## Ti7Ga2 [P-3m1]
r2SCAN results
energy above the ground-state hull: 46 meV/atom
cohesive energy Ec: 4.54 eV/atom
Fermi-level density of states: 0.96 per eV per atom
band-structure Sommerfeld coefficient γ_band: 20.25 mJ/(mol K²)
mass density: 5.31 g/cc